First-principles data

Q: What does r²SCAN give for Rh3FeSb8 (space group P2/m, monoclinic)?
A: The energy above the convex hull is 79 meV/atom, the atomisation energy per atom is 3.79 eV per atom, the density of states at the Fermi level is 0.23 per eV per atom, the γ_band is 6.6 mJ/(mol K²), the theoretical density is 8.35 g/cc and the formation energy E_f calculated with spin–orbit coupling (SOC) is -0.339 eV per atom.